{"formula": "Ga2MoVSc2", "sg": "P-4m2", "xc": "PET-OMat-S (machine-learned potential)", "conventional cell volume [Å³]": 107.0, "number of formula units Z": 1, "volume per atom [Å³]": 17.83}
{"formula": "AlZnY2C", "sg": "P4/mmm", "xc": "vdW-DF2", "conventional cell volume (Z = 1) [Å³]": 102.0}
{"formula": "SnSr2BaSe4", "sg": "Cm", "xc": "r²SCAN", "conventional cell volume [Å³]": 1038, "number of atoms in the cell": 32}
{"formula": "Re2MoO9", "sg": "Cmmm", "xc": "GGA-PBEsol", "conventional cell volume (24 atoms) [Å³]": 352.7, "volume per atom [Å³]": 14.70}
{"formula": "orthorhombic AgCNS", "sg": "Pnnm", "xc": "HISS", "conventional cell volume [Å³]": 345.1, "number of atoms in the cell": 16}
{"formula": "Ga3Hf5", "sg": "I4/mcm", "xc": "GGA-PBEsol", "conventional cell volume [Å³]": 606.1, "number of formula units Z": 4}
{"formula": "Na4AsBr", "sg": "I4/mmm", "xc": "PET-OMAD-S (machine-learned potential)", "conventional cell volume [Å³]": 338.6, "number of atoms in the cell": 12}
{"formula": "TiNbLaKO6", "sg": "F-43m", "xc": "GGA-PBEsol", "conventional cell volume [Å³]": 491.5, "number of atoms in the cell": 40, "volume per atom [Å³]": 12.29}
{"formula": "As", "sg": "I4/mmm", "xc": "GGA-PBE", "conventional cell volume (8 atoms) [Å³]": 178.6, "volume per atom [Å³]": 22.33}
{"formula": "In5AuSc", "sg": "P4/mmm", "xc": "LDA", "conventional cell volume (Z = 1) [Å³]": 154.8, "volume per atom [Å³]": 22.11}
{"formula": "CrNi15TlSi7O32", "sg": "R3m", "xc": "r²SCAN+U", "conventional cell volume (hexagonal axes) [Å³]": 1623, "number of atoms in the cell": 168}
{"formula": "MgZn3S2Te2", "sg": "R3m", "xc": "PET-MAD-S 1.6 (machine-learned potential)", "conventional cell volume (hexagonal axes) [Å³]": 597.1, "number of atoms in the cell": 24}
{"formula": "Ag5Na3Se4", "sg": "P-43m", "xc": "GGA-PBE", "conventional cell volume [Å³]": 278.8, "number of formula units Z": 1}
{"formula": "V2RhNi8", "sg": "C2/m", "xc": "MACE-MPA-0 (machine-learned potential)", "conventional cell volume [Å³]": 253.7, "number of formula units Z": 2}
{"formula": "chalcopyrite copper aluminium diselenide", "xc": "PET-OMat-S+D3(BJ) (machine-learned potential)", "conventional cell volume (Z = 4) [Å³]": 340.8, "volume per atom [Å³]": 21.30}
{"formula": "Sn4Mn4YLa2", "sg": "Immm", "xc": "GGA-PBEsol", "remark": "not the ground state", "conventional cell volume [Å³]": 487.2, "number of atoms in the cell": 22, "volume per atom [Å³]": 22.15}
{"formula": "CuRu", "sg": "Pmma", "xc": "HSE12", "conventional cell volume (Z = 2) [Å³]": 51.30}
{"formula": "MnPSe3", "sg": "R-3", "xc": "HSE06", "conventional cell volume (hexagonal axes) [Å³]": 802.5, "number of atoms in the cell": 30}
{"formula": "U6Pd4Rb2Se17", "sg": "P4/mnc", "xc": "r²SCAN+rVV10", "conventional cell volume [Å³]": 1528, "number of formula units Z": 2}
{"formula": "NiIrRu2", "sg": "P3m1", "xc": "GGA-PBEsol", "conventional cell volume [Å³]": 51.65, "number of formula units Z": 1}
{"formula": "In4TaNb3O16", "sg": "C2", "xc": "GGA-PBEsol", "conventional cell volume [Å³]": 580.5, "number of formula units Z": 2}
{"formula": "HgSiN2", "sg": "I-42d", "xc": "r²SCAN", "conventional cell volume (Z = 4) [Å³]": 195.6}
{"formula": "Pd4As3Te2", "sg": "R3m", "xc": "r²SCAN", "conventional cell volume (hexagonal axes) [Å³]": 554.3, "number of atoms in the cell": 27}
{"formula": "PdTl2ClBr3", "sg": "Amm2", "xc": "HSE06", "conventional cell volume [Å³]": 493.1, "number of formula units Z": 2}
{"formula": "ordered Ga0.2Al0.8As0.4P0.6", "sg": "I-4m2", "xc": "r²SCAN", "conventional cell volume [Å³]": 427.6, "number of atoms in the cell": 20}
{"formula": "MgRb2Cl4", "sg": "I4/mmm", "xc": "r²SCAN", "conventional cell volume (14 atoms) [Å³]": 404.5, "volume per atom [Å³]": 28.90}
{"formula": "Zn2SSe", "sg": "P63mc", "xc": "PET-MAD-S 1.6 (machine-learned potential)", "conventional cell volume (8 atoms) [Å³]": 169.2, "volume per atom [Å³]": 21.15}
{"formula": "ZnPdLaSi2", "sg": "I-4m2", "xc": "OFR2", "conventional cell volume (10 atoms) [Å³]": 178.7}
{"formula": "RuC2", "sg": "Pmmn", "xc": "LDA", "conventional cell volume [Å³]": 54.49, "number of formula units Z": 2}
{"formula": "AlScBN3", "sg": "P3m1", "xc": "GGA-PBE", "conventional cell volume (Z = 2) [Å³]": 125.1}
{"formula": "C7H5Br2NO", "sg": "P212121", "xc": "r²SCAN+rVV10", "conventional cell volume (64 atoms) [Å³]": 810.9}
{"formula": "Al4InYGa4N10", "sg": "Pm", "xc": "GGA-PBEsol", "conventional cell volume [Å³]": 194.7, "number of atoms in the cell": 20}